Simulation summary

Zr3ThICl3 [Pm]
functional: optB86b-vdW
cell volume V (8 atoms): 214.3 Å³